Calculated properties

| Crystal | Space group | Case | Theory | Remark | E_form at the VBM (q = 0) [eV] |
|---|---|---|---|---|---|
| rhombohedral Lu6WO12 | #148 | Cl at the O position (Cl_O), Wyckoff position 18f (0.03, 0.18, 0.89), at the chemical potential limit most favorable to the defect | r²SCAN with HSE06 band edges | further charges may be stable | 2.43 |